Computed values

Task: estimate the MS-PBEl result for Heusler MnCo<sub>2</sub>Ge (under biaxial strain of +1.5% in the (001) plane).
Answer: volume 11.6 A^3/atom